crystal; symmetry; theory; result
NiCuYGe₂; I4̄m2; GGA-PBEsol; unit cell volume (Z = 2) 159.5 Å³
MoWSe₄; P6̄m2; rev-vdW-DF2; "unit cell volume 123.3 Å³; number of formula units Z 1"
PtTiSi; Pnma; PET-OMat-S (machine-learned potential); "unit cell volume 179.5 Å³; number of formula units Z 4"
Ga₂TaGe₂; C2; r²SCAN; unit cell volume (150 atoms) 2520 Å³
AuBr; P42/ncm; vdW-DF-cx; unit cell volume (8 atoms) 220.3 Å³
Au8Zn2Sn; C2/m; r²SCAN; unit cell volume (22 atoms) 386.7 Å³
GaAlNi₃Ta; Pmmm; r²SCAN; "unit cell volume 150.4 Å³; number of atoms in the cell 12"
BiSF; P63mc; r2SCAN+D3(BJ)-ATM; "unit cell volume 128.5 Å³; number of atoms in the cell 6"